Simulation summary

When CaGdRuH₆ (F4̄3m, No. 216) is calculated with DFT (r2SCAN), the magnetic moment per formula unit is 7.25 μB.